First-principles data

- perovskite ErVO₃: r2SCAN+U (remark: 4f levels left out; 4f moments left out) hydrostatic bulk modulus 206 GPa